Crystal, Space group, Method, Remark, Result
PtS, P42/m, r²SCAN, -, total magnetization per formula unit 0.00 Bohr magnetons
RbTl2CrF6, Fm-3m, r²SCAN, another spin order may be lower, magnetic moment per formula unit 3.0 μB
Ba2Ca2TlSb (barium calcium thallium antimonide), "P4mm, tetragonal", r²SCAN, -, total magnetic moment 0.00 μB/formula unit
half-Heusler SnPtTi, "F-43m, cubic", r2SCAN+rVV10, -, net magnetic moment 0.00 μB/formula unit
MnGe (manganese germanide), "P2_13, cubic", PBEsol, other calculations of this phase find no net moment, total spin moment 1.86 μB per formula unit
tetragonal TlS, "I4/mcm, tetragonal", r2SCAN+rVV10, -, total spin moment 0.00 μB/formula unit
SbNiF6, "R-3, rhombohedral", TM, another spin order may be lower, magnetic moment 1.18 μB per formula unit
CdP4O11, P-1, r2SCAN+rVV10, -, total magnetization per formula unit 0.00 Bohr magnetons
marcasite LiO2, -, r²SCAN, -, net magnetic moment 0.00 μB per formula unit
SrGaO4B, "Pccn, orthorhombic", r²SCAN, -, magnetic moment per formula unit 0.00 μB
Ru3Ag2Te6S, "Pm, monoclinic", r²SCAN, -, total magnetic moment per formula unit 0.00 μB
CuAlTe2, I-42d, PBEsol, -, total magnetic moment 0.00 μB/formula unit
CdAl4P4Se, R3m, r2SCANh, -, total spin moment 0.00 μB/formula unit
L12 Mn3Sb, Pm-3m, r²SCAN, -, net moment per formula unit 3.17 μB
NiBaC2O6, "R-3m, rhombohedral", r2SCAN-L, not the ground state, net magnetic moment 2.0 μB/formula unit
Rb2MnGe2O6, C2221, PBE+U, another spin order may be lower, total magnetization per formula unit 5.00 Bohr magnetons